Q: What does SevenNet-l3i5 (machine-learned potential) give for Co₂AgAl (P3m1, #156) (-1% uniaxial deformation along [11̄00])?
A: The lowest zone-center optical phonon frequency (negative if imaginary) is 57.02 cm^-1.

Q: What does DFT-r2SCAN give for BaMnAm₂S₅ (I4/mcm, #140)?
A: The calculated total gap width in the non-metallic spin channel is 2.04 eV.

Task: estimate the DFT-r2SCAN result for a (1 1 2)-oriented Sr₂CaPd₄Sb₃ surface (P4̄m2, #115) (top layer Sb, then Pd).
Answer: work function φ 3.64 eV

Task: estimate the DFT-r2SCAN result for a neutral vacant strontium site in SrCu₂O₄ (I4₁/a, #88) (μ_Sr at the Sr-rich limit).
Answer: E_form 10.26 eV